magnesium orthostannate [Cmc2_1, No. 36] by r²SCAN0 -> theoretical smallest direct gap 5.90 eV, calculated density 5.27 g/cm³, ΔE vs. competing phases 97 meV/atom [measured: Mg2SnO4 (Fd-3m): density = 4.74 g/cm³]